compound, symmetry, functional, result
Bi2SeO6, Ccce, DFT-HSE06, cell volume (36 atoms) 499.4 Å³
Mo4WSc2, I4/mmm, DFT-r2SCAN, cell volume 249.2 Å³; number of atoms in the cell 14
GaSc3, Pm-3m, vdW-DF-cx, cell volume 81.71 Å³; number of atoms in the cell 4; volume per atom 20.43 Å³
HgSr2Ge, Pm-3m, PET-OMAD-S (machine-learned potential), cell volume (Z = 4) 458.0 Å³
Ag3SiTe4, Pmn21, DFT-r2SCAN, cell volume 485.9 Å³; number of atoms in the cell 16
Sn5Ir3La2, Ibam, DFT-r2SCAN, cell volume (Z = 4) 913.6 Å³; volume per atom 22.84 Å³
InSrNaF6, P312, DFT-r2SCAN, cell volume (Z = 1) 143.1 Å³
AlNb, C2/m, MACE-MPA-0 (machine-learned potential), cell volume 136.1 Å³; number of atoms in the cell 8
TaZrN2, P4/mmm, SevenNet-0 (machine-learned potential), cell volume (Z = 1) 46.22 Å³
GaIn3Co2Y4, Cm, PET-OMat-S (machine-learned potential), cell volume (20 atoms) 458.6 Å³
Cu2CaSiTe3S, Cm, r2SCAN+rVV10, cell volume 411.7 Å³; number of formula units Z 2
MgCd3S2Te2, Pm, DFT-HSE06, cell volume 236.9 Å³; number of formula units Z 1
CsBO2, P41212, r2SCAN+rVV10, cell volume (32 atoms) 579.2 Å³
UGa2BaCl8, Pmmm, r2SCAN+rVV10, cell volume 337.3 Å³; number of atoms in the cell 12; volume per atom 28.11 Å³
Zr2GeSiO8, P3, DFT-PBEsol, cell volume (12 atoms) 287.8 Å³; volume per atom 23.99 Å³
Au4Mn, I4/m, DFT-HSE06, cell volume 172.7 Å³; number of atoms in the cell 10; volume per atom 17.27 Å³